DFT results

optB86b-vdW predicts that tetragonal Nb5Te4 (I4/m) has a density of states N(E) averaged over approximately E_F ± 0.4 eV of 0.655 states/eV per atom.
optB86b-vdW predicts that Ga substituting for Si in FeCoSi (Pnma) (25% Ga) has a density of states N(E) averaged over approximately E_F ± 0.4 eV of 1.055 states/eV per atom, a spin polarisation of the electronic states near the Fermi level of -35.06 %, a total spin magnetic moment of the cell of 9.257 Bohr magnetons and a largest local magnetic moment (spin contribution) of 2.147 Bohr magnetons.
r²SCAN gives monoclinic In6As2PSb3 (C2/m) a density of states N(E) averaged over approximately E_F ± 0.4 eV of 0.450 states/eV per atom, a modulus of rigidity (Hill average) of 24.99 GPa, a Young's modulus (Voigt–Reuss–Hill average) of 66.24 GPa, a maximum phonon frequency at Γ (simulation cell) of 206.3 cm-1, a ΔE_mix vs. R-3m In2AsSb and R-3m In2PSb of 0.897 meV atom⁻¹ and a polycrystalline Poisson's ratio ν (Hill average) of 0.325.
SCAN+rVV10 gives the neutral boron interstitial in orthorhombic Pd3Cu13 (Amm2) (simulation box of 32 atoms) a density of states N(E) averaged over approximately E_F ± 0.4 eV of 0.280 states/eV per atom.
r²SCAN predicts that Mn substituting for V (site 2 of 3) in ScV3Ru4 (P4/mmm) (1 in 12) has a density of states N(E) averaged over approximately E_F ± 0.4 eV of 0.839 states/eV per atom, a spin polarisation of the electronic states near the Fermi level of 32.36 %, a total spin magnetic moment of the cell of 8.13 Bohr magnetons and a largest local magnetic moment (spin contribution) of 4.045 Bohr magnetons.
HSE gives V substituting for Nb in Ti2NbZn (P4/mmm) (1 in 8) a density of states N(E) averaged over approximately E_F ± 0.4 eV of 0.712 states/eV per atom.
rev-vdW-DF2 gives Pt5PdSe12 (C2/m) a density of states N(E) averaged over approximately E_F ± 0.4 eV of 0.290 states/eV per atom.
OFR2 gives Sc2SiTe (R-3m) a density of states N(E) averaged over approximately E_F ± 0.4 eV of 0.216 states/eV per atom.
vdW-DF2 gives Y3Li4Ge4 (Immm) a density of states N(E) averaged over approximately E_F ± 0.4 eV of 0.255 states/eV per atom.
DFT-LDA gives 1T-palladium disulfide a density of states N(E) averaged over approximately E_F ± 0.4 eV of 0.345 states/eV per atom.
r²SCAN predicts that orthorhombic SrMgPd2Hg (F222) has a density of states N(E) averaged over approximately E_F ± 0.4 eV of 0.338 states/eV per atom.
r²SCAN gives Ga4N3As (Cm) a density of states N(E) averaged over approximately E_F ± 0.4 eV of 0.053 states/eV per atom.
DFT-LDA predicts that hexagonal Zr2S (P6_3/mmc) has a density of states N(E) averaged over approximately E_F ± 0.4 eV of 0.601 states/eV per atom.
DFT-LDA predicts that tetragonal RuFe2AlC (P4/mmm) (moments aligned ↑↑↓) has a density of states N(E) averaged over approximately E_F ± 0.4 eV of 0.940 states/eV per atom, a spin polarisation of the electronic states near the Fermi level of -10.57 % and a largest local magnetic moment (spin contribution) of 0.941 Bohr magnetons.
r²SCAN predicts that hafnium on the zirconium site in hexagonal ZrIr3B4 (P6_3/m) (25% Hf-doped) has a density of states N(E) averaged over approximately E_F ± 0.4 eV of 0.256 states/eV per atom.
HSE06+D3(BJ) predicts that zirconium on the niobium site (site 3 of 3) in 4H-niobium diselenide (P-6m2) (1 out of 12) has a density of states N(E) averaged over approximately E_F ± 0.4 eV of 0.594 states/eV per atom.